DFT results

formula  space group  theory  remark  result
lanthanum cobalt nickel oxide (La₄CoNi₃O₁₀)  P-1  r²SCAN  -  cell volume 228.1 Å³; number of atoms in the cell 18
Gd-Ta-Os compound Gd₂Ta₉Os₉  I4/m  r²SCAN  -  unit-cell volume 674.4 Å³; number of atoms in the cell 40
Cd₄Be₃S₆Se  R3m  PET-MAD-S 1.6 (machine-learned potential)  -  unit-cell volume (hexagonal axes) 875.3 Å³; number of formula units Z 3
Ba₈ZnHg₃As₂P₆  P1  SevenNet-0 (machine-learned potential)  doubtful: it relaxed to a cell whose proportions differ from the given one's by over 8%  volume of the conventional unit cell 650.0 Å³; number of formula units Z 1
In₂Al₄PAs₅  Cm  MACE-MPA-0 (machine-learned potential)  -  unit cell volume 595.5 Å³; number of atoms in the cell 24
B2 CoGa  Pm-3m  PBE  -  cell volume V (Z = 1) 23.96 Å³
ScCN2H(CN2)  Cm  r²SCAN  -  unit cell volume 194.9 Å³; number of formula units Z 2
copper magnesium molybdenum nitride (CuMg₄Mo₆N₁₂)  P312  PBEsol  -  unit cell volume 227.7 Å³; number of formula units Z 1; volume per atom 9.900 Å³
Ca-Zn-Al compound Ca₂ZnAl₃  R-3m  LDA  -  unit cell volume (hexagonal axes) 351.6 Å³; number of atoms in the cell 18
monoclinic Cr3Se4  C2/m  PBE  -  unit cell volume (Z = 2) 280.0 Å³; volume per atom 20.00 Å³
cesium potassium magnesium antimonide (CsKMg₂Sb₂)  P4mm  HSE06  -  unit-cell volume 210.5 Å³; number of atoms in the cell 6; volume per atom 35.08 Å³
FePd3  I4/mmm  r²SCAN  -  unit cell volume (8 atoms) 115.1 Å³
Ir (iridium)  -  r²SCAN  -  cell volume (4 atoms) 56.80 Å³
cadmium mercury telluride (Cd₅HgTe₆)  C2/m  r²SCAN  -  unit-cell volume 708.7 Å³; number of formula units Z 2
zirconium titanium silicide (ZrTiSi)  P4/nmm  r²SCAN  -  cell volume V 105.7 Å³; number of formula units Z 2; volume per atom 17.62 Å³
yttrium silver germanide (Y₂AgGe)  Amm2  HSE03  -  unit cell volume (Z = 2) 194.7 Å³; volume per atom 24.34 Å³